* Au2Ti8N9 (P-3m1): DFT (r2SCAN) total magnetic moment per atom 0.00 μB/atom
* La2PtCuSi4 (Amm2): DFT (r2SCAN) worst-axis ρ0λ 31.4 ×10⁻¹⁶ Ω m²
* anti-K2NiF4-type Ca4Bi2O, substitutional vanadium impurity at the calcium site, 4c site (0, 0.5, 0), most favorable growth conditions for this defect: r2SCAN+rVV10 with HSE06 band edges formation energy with the Fermi level at midgap 0.34 eV
* amorphous TiO2/Sc2O3-doped HfO2 (15.9 mol% TiO2 and 5.8 mol% Sc2O3): r2SCAN+rVV10 (remark: a learned potential made the glass) minimum thermal conductivity κ_min at 300 K from the Cahill model 0.99 W m-1 K-1, high-temperature minimum thermal conductivity (Cahill model) 1.1 W m-1 K-1, longitudinal sound speed cL 5.10 km s⁻¹, transverse sound velocity 2.70 km s⁻¹
* Y5LiIn4 (P4/mmm), uniaxial [100] strain of +2.4%: DFT (r2SCAN) calculated E_gap 0.00 eV
* Ba2CrNbS4O2 (I4/mmm): HISS (remark: not the ground state) total magnetic moment per atom 0.30 μB/atom
* PdSn4 (P4/nbm): DFT (r2SCAN) worst-axis ρ0λ 15.6 ×10⁻¹⁶ Ω m²
* a-Ge0.3333O0.6667, substitutional nitrogen impurity at the oxygen site, mean across sites: hybrid DFT (HSE06) (remark: this method failed its lab check; a learned potential made the glass) (+/0) level relative to the valence band maximum 1.53 eV, (+/0) level's depth below the conduction band minimum 3.69 eV, (0/−) level relative to the valence band maximum 3.15 eV, (0/−) level's depth below the conduction band minimum 2.07 eV
* Li2In2SiSe6 (Cc), Li on In's site, site 4a at 0.34 0.07 0.01: r2SCAN+rVV10 with HSE06 band edges (remark: further charges may be stable) unpaired electron count at charge 0 0.00, unpaired electron count at charge -1 1, unpaired electron count at charge -2 0.00
* GeC (P2/m), sheet, 3 layers: rVV10 cleavage energy Ecl 0.48 J/m²
* RhSnS (P21/c), at a temperature of 600 K: DFT (r2SCAN) 50% thermal conductivity accumulation frequency 55 cm⁻¹, 90% thermal conductivity accumulation frequency 108 cm⁻¹
* RbCdHfF7 (Cmcm): DFT (r2SCAN) Hf–F nearest-neighbor distance 2.01 angstrom, Cd–F nearest-neighbor distance 2.24 angstrom, Rb–F nearest-neighbor distance 2.96 angstrom